Simulation summary

At the DFT (r2SCAN) level, Co₂Pr₅B₆ in #166 shows a cell volume V (hexagonal axes, Z = 3) of 651.3 Å³.

According to GFN1-xTB (tight binding), VC in #187 has a volume of the conventional unit cell (Z = 1) of 17.83 Å³ and a volume per atom of 8.913 Å³.

According to SevenNet-l3i5 (machine-learned potential), Al₃Cu₃Pt in #160 has a cell volume (hexagonal axes) of 290.3 Å³ and a number of atoms in the cell of 21.

At the revTPSS level, monoclinic Cu₂GeS₃ shows a unit cell volume of 440.9 Å³ and a number of formula units Z of 4.

According to DFT (r2SCAN), PtNi₂Si in #69 has a unit-cell volume (32 atoms) of 380.8 Å³ and a volume per atom of 11.90 Å³.

According to r2SCAN+rVV10, TiPb₂O₆ in #60 has a unit cell volume of 445.3 Å³ and a number of atoms in the cell of 36.

According to GFN1-xTB (tight binding), AlB₃N₃P in #156 (remark: doubtful: it relaxed to a cell whose proportions differ from the given one's by over 8%) has a cell volume V (Z = 1) of 88.56 Å³.

According to DFT (LDA), Heusler HfCu2Al in Fm-3m has a volume of the conventional unit cell (Z = 4) of 224.6 Å³.

According to DFT (r2SCAN), GaAg₂Ba in #166 has a cell volume V (hexagonal axes, 12 atoms) of 318.7 Å³.

At the DFT (PBEsol) level, CaSrGeO₄ in #63 shows a unit cell volume of 344.6 Å³ and a number of formula units Z of 4.

At the DFT (r2SCAN) level, Ca₅GeP₂ in #5 shows a unit cell volume of 854.7 Å³ and a number of atoms in the cell of 32.

At the DFT (PBEsol) level, BaBiS3 in Pm-3m shows a unit cell volume (5 atoms) of 138.7 Å³.